DFT results

Calculations on Pb<sub>3</sub>IBrF<sub>4</sub> (I4mm, no. 107) with r²SCAN+rVV10 yield a density ρ of 7.70 g/cm3, a decomposition energy (negative if stable) of 13 meV per atom and a cohesive energy E<sub>c</sub> of 3.80 eV/atom.
With DFT (r2SCAN), we obtain for Ba<sub>2</sub>CdS<sub>3</sub> (Pnma, no. 62) a density ρ of 4.71 g/cm3, a decomposition energy (negative if stable) of -24 meV per atom and a cohesive energy E<sub>c</sub> of 4.25 eV/atom.